Q: What does r2SCAN+rVV10 give for triclinic C$_2$H$_4$LiNaO$_5$ [No. 2]?
A: The S$_{vib}$(50 K) is 22 J/(mol K), the S$_{vib}$(100 K) is 68 J/(mol K), the S$_{vib}$(200 K) is 152 J/(mol K), the S$_{vib}$(298 K) is 216 J/(mol K), the S$_{vib}$(600 K) is 359 J/(mol K) and the S$_{vib}$(1000 K) is 489 J/(mol K).

Q: What does r2SCAN meta-GGA give for cubic InMg$_{23}$Ba$_6$ [No. 225]?
A: The E_above_hull is 46 meV atom⁻¹, the cohesive energy E$_c$ is 1.87 eV atom⁻¹, the electronic density of states at the Fermi level N(E$_F$) is 0.57 per eV per atom, the Sommerfeld constant without mass enhancement is 40.2 mJ/(mol K²) and the calculated density is 2.74 g/cm³.

Q: What does r2SCAN+rVV10, harmonic, at constant volume give for cubic K$_2$CsAs [No. 225]?
A: The harmonic vibrational heat capacity at 298 K calculated with r2SCAN is 98.0 J/(mol K).

Task: estimate the r2SCAN, harmonic, at constant volume result for Co6BeSi12 [C2/m] (element: Be).
Answer: harmonic vibrational heat capacity at 298 K calculated with r2SCAN 395 J/(mol K)